{"compound": "neptunium (Np)", "space_group": "P4/nmm", "system": "(001) plane strained biaxially by +3.6%", "method": "r2SCAN", "ε⊥ (normal to the (001) plane) [%]": -3.854}
{"compound": "UPt2In", "space_group": "I4/mmm", "system": "+2% biaxial strain in the (001) plane", "method": "PBEsol", "ε⊥ (normal to the (001) plane) [%]": -2.381}
{"compound": "In₂AuTi₃", "space_group": "P4/mmm", "system": "(001) plane strained biaxially by +3%", "method": "r2SCAN", "ε⊥ (normal to the (001) plane) [%]": -3.299}
{"compound": "NiSr₃N₂O", "space_group": "P4/mmm", "system": "(001) plane strained biaxially by +1.5%", "method": "r2SCAN", "ε⊥ (normal to the (001) plane) [%]": -0.601}
{"compound": "Pd₅Pt₂Fe₂Mn", "space_group": "P4mm", "system": "(001) plane strained biaxially by -1.6%", "method": "PBEsol", "ε⊥ (normal to the (001) plane) [%]": 1.953}